Computed values

[DFT (r2SCAN)] Ti5NbNi4 (space group P4/mmm): energy above hull = 63 meV/atom, cohesive energy = 5.11 eV/atom, states at Fermi level = 0.88 per eV per atom, unenhanced Sommerfeld coefficient = 20.7 mJ/(mol K²), density = 6.60 g/cm³
[DFT (r2SCAN)] Al3Rh2Ru (space group #123): energy above hull = 11 meV/atom, cohesive energy = 5.71 eV/atom, states at Fermi level = 0.26 per eV per atom, unenhanced Sommerfeld coefficient = 3.72 mJ/(mol K²), density = 8.13 g/cm³
[DFT (r2SCAN)] Ca5Pt3 (space group #193): energy above hull = 21 meV/atom, cohesive energy = 4.29 eV/atom, states at Fermi level = 0.27 per eV per atom, unenhanced Sommerfeld coefficient = 5.20 mJ/(mol K²), density = 6.54 g/cm³, formation energy with spin-orbit coupling = -0.809 eV/atom
[DFT (r2SCAN)] Ba3RhAu2 (space group Pnma): energy above hull = 10 meV/atom, cohesive energy = 3.66 eV/atom, states at Fermi level = 0.55 per eV per atom, unenhanced Sommerfeld coefficient = 7.86 mJ/(mol K²), density = 7.76 g/cm³, formation energy with spin-orbit coupling = -0.589 eV/atom
[DFT (r2SCAN)] Na2OSb2Sc2 (space group #139): energy above hull = 20 meV/atom, cohesive energy = 4.14 eV/atom, states at Fermi level = 0.05 per eV per atom, unenhanced Sommerfeld coefficient = 0.77 mJ/(mol K²), density = 4.16 g/cm³, formation energy with spin-orbit coupling = -1.546 eV/atom
[DFT (r2SCAN)] CoSn2Y (space group #71): energy above hull = 80 meV/atom, cohesive energy = 4.24 eV/atom, states at Fermi level = 0.41 per eV per atom, unenhanced Sommerfeld coefficient = 3.92 mJ/(mol K²), density = 7.47 g/cm³, formation energy with spin-orbit coupling = -0.400 eV/atom
[DFT (r2SCAN)] FeHfRhSc (space group #99): energy above hull = 86 meV/atom, cohesive energy = 5.67 eV/atom, states at Fermi level = 0.28 per eV per atom, unenhanced Sommerfeld coefficient = 2.64 mJ/(mol K²), density = 9.86 g/cm³, formation energy with spin-orbit coupling = -0.552 eV/atom
[DFT (r2SCAN)] Hf3Zr2Ge4 (space group P21/c): energy above hull = 0.0 meV/atom, cohesive energy = 5.96 eV/atom, states at Fermi level = 0.55 per eV per atom, unenhanced Sommerfeld coefficient = 11.61 mJ/(mol K²), density = 9.88 g/cm³, formation energy with spin-orbit coupling = -0.855 eV/atom
[DFT (r2SCAN)] B6Ho2Ni3 (space group #65): energy above hull = 0.0 meV/atom, states at Fermi level = 0.32 per eV per atom, unenhanced Sommerfeld coefficient = 8.4 mJ/(mol K²), density = 8.34 g/cm³, net moment without 4f moments = 0.54 μB per formula unit
[r2SCAN+rVV10] Pa2Br8F (space group Immm): energy above hull = 101 meV/atom, cohesive energy = 4.21 eV/atom, states at Fermi level = 1.01 per eV per atom, unenhanced Sommerfeld coefficient = 26.3 mJ/(mol K²), density = 4.48 g/cm³, formation energy with spin-orbit coupling = -1.809 eV/atom
[DFT (r2SCAN)] CeAuSiH (space group P-3m1): energy above hull = 0.0 meV/atom, cohesive energy = 4.33 eV/atom, states at Fermi level = 0.30 per eV per atom, unenhanced Sommerfeld coefficient = 2.80 mJ/(mol K²), density = 8.98 g/cm³, formation energy with spin-orbit coupling = -0.754 eV/atom
[DFT (r2SCAN)] Mg3PdSc4 (space group #123): energy above hull = 25 meV/atom, cohesive energy = 3.42 eV/atom, states at Fermi level = 0.69 per eV per atom, unenhanced Sommerfeld coefficient = 13.04 mJ/(mol K²), density = 3.42 g/cm³
[DFT (r2SCAN)] AgNSc2Y (space group #123): energy above hull = 70 meV/atom, cohesive energy = 4.91 eV/atom, states at Fermi level = 0.63 per eV per atom, unenhanced Sommerfeld coefficient = 7.40 mJ/(mol K²), density = 5.31 g/cm³
[DFT (r2SCAN)] O2Zr3 (space group #167): energy above hull = 64 meV/atom, cohesive energy = 6.84 eV/atom, states at Fermi level = 0.16 per eV per atom, unenhanced Sommerfeld coefficient = 1.90 mJ/(mol K²), density = 7.06 g/cm³
[DFT (r2SCAN)] Al2CrCuIr2Zr2 (space group #115): energy above hull = 72 meV/atom, cohesive energy = 5.72 eV/atom, states at Fermi level = 0.22 per eV per atom, unenhanced Sommerfeld coefficient = 4.24 mJ/(mol K²), density = 9.71 g/cm³, formation energy with spin-orbit coupling = -0.690 eV/atom
[DFT (r2SCAN)] AgCo4Ti5 (space group #123): energy above hull = 45 meV/atom, cohesive energy = 4.81 eV/atom, states at Fermi level = 0.60 per eV per atom, unenhanced Sommerfeld coefficient = 14.1 mJ/(mol K²), density = 6.86 g/cm³
[DFT (r2SCAN)] CaCu2Y (space group #225): energy above hull = 91 meV/atom, cohesive energy = 3.59 eV/atom, states at Fermi level = 0.71 per eV per atom, unenhanced Sommerfeld coefficient = 6.72 mJ/(mol K²), density = 5.06 g/cm³
[DFT (r2SCAN)] W2AlSi3 (space group P4mm): energy above hull = 11 meV/atom, cohesive energy = 5.86 eV/atom, states at Fermi level = 0.32 per eV per atom, unenhanced Sommerfeld coefficient = 4.56 mJ/(mol K²), density = 9.59 g/cm³, formation energy with spin-orbit coupling = -0.253 eV/atom
[DFT (r2SCAN)] CuPtSr3 (space group #11): energy above hull = 65 meV/atom, cohesive energy = 3.39 eV/atom, states at Fermi level = 0.57 per eV per atom, unenhanced Sommerfeld coefficient = 6.70 mJ/(mol K²), density = 5.28 g/cm³, formation energy with spin-orbit coupling = -0.377 eV/atom
[DFT (r2SCAN)] PdCuZn4 (space group C2/m): energy above hull = 44 meV/atom, cohesive energy = 2.56 eV/atom, states at Fermi level = 0.25 per eV per atom, unenhanced Sommerfeld coefficient = 3.60 mJ/(mol K²), density = 8.87 g/cm³
[DFT (r2SCAN)] CuTi2Zr (space group #123): energy above hull = 89 meV/atom, cohesive energy = 4.74 eV/atom, states at Fermi level = 0.85 per eV per atom, unenhanced Sommerfeld coefficient = 8.00 mJ/(mol K²), density = 6.05 g/cm³
[DFT (r2SCAN)] HfN6Sc2Ti3 (space group #12): energy above hull = 30 meV/atom, cohesive energy = 6.79 eV/atom, states at Fermi level = 0.35 per eV per atom, unenhanced Sommerfeld coefficient = 9.7 mJ/(mol K²), density = 6.60 g/cm³, formation energy with spin-orbit coupling = -2.023 eV/atom
[DFT (r2SCAN)] AlCo4Y4 (space group #12): energy above hull = 14 meV/atom, cohesive energy = 4.53 eV/atom, states at Fermi level = 0.70 per eV per atom, unenhanced Sommerfeld coefficient = 14.85 mJ/(mol K²), density = 5.77 g/cm³
[DFT (r2SCAN)] Al4AuPd3 (space group #146): energy above hull = 0.0 meV/atom, cohesive energy = 4.56 eV/atom, states at Fermi level = 0.19 per eV per atom, unenhanced Sommerfeld coefficient = 3.52 mJ/(mol K²), density = 8.76 g/cm³, formation energy with spin-orbit coupling = -0.808 eV/atom
[DFT (r2SCAN)] GeNi2Sr (space group #166): energy above hull = 1 meV/atom, cohesive energy = 4.16 eV/atom, states at Fermi level = 0.55 per eV per atom, unenhanced Sommerfeld coefficient = 5.24 mJ/(mol K²), density = 6.06 g/cm³
[DFT (r2SCAN)] Ca8Ir2Sn (space group C2): energy above hull = 89 meV/atom, cohesive energy = 3.46 eV/atom, states at Fermi level = 0.53 per eV per atom, unenhanced Sommerfeld coefficient = 13.6 mJ/(mol K²), density = 3.95 g/cm³, formation energy with spin-orbit coupling = -0.339 eV/atom
[DFT (r2SCAN)] AlFe14W (space group #123): energy above hull = 37 meV/atom, cohesive energy = 4.82 eV/atom, states at Fermi level = 0.51 per eV per atom, unenhanced Sommerfeld coefficient = 19.2 mJ/(mol K²), density = 8.57 g/cm³, formation energy with spin-orbit coupling = -0.014 eV/atom
[DFT (r2SCAN)] Zr4GaN2 (space group Cmcm): energy above hull = 35 meV/atom, cohesive energy = 6.40 eV/atom, states at Fermi level = 0.34 per eV per atom, unenhanced Sommerfeld coefficient = 5.60 mJ/(mol K²), density = 7.01 g/cm³
[DFT (r2SCAN)] Cu9Ga4 (space group #215): energy above hull = 0.0 meV/atom, cohesive energy = 3.69 eV/atom, states at Fermi level = 0.21 per eV per atom, unenhanced Sommerfeld coefficient = 6.4 mJ/(mol K²), density = 8.73 g/cm³
[DFT (r2SCAN)] AuBi2O5 (space group #130): energy above hull = 27 meV/atom, cohesive energy = 3.65 eV/atom, states at Fermi level = 0.44 per eV per atom, unenhanced Sommerfeld coefficient = 8.24 mJ/(mol K²), density = 10.65 g/cm³, formation energy with spin-orbit coupling = -0.763 eV/atom
[DFT (r2SCAN)] Ag5Pd (space group #71): energy above hull = 80 meV/atom, cohesive energy = 3.05 eV/atom, states at Fermi level = 0.26 per eV per atom, unenhanced Sommerfeld coefficient = 3.66 mJ/(mol K²), density = 10.41 g/cm³
[DFT (r2SCAN)] Co3PtSc2 (space group #166): energy above hull = 8 meV/atom, cohesive energy = 5.22 eV/atom, states at Fermi level = 0.45 per eV per atom, unenhanced Sommerfeld coefficient = 6.36 mJ/(mol K²), density = 8.69 g/cm³, formation energy with spin-orbit coupling = -0.568 eV/atom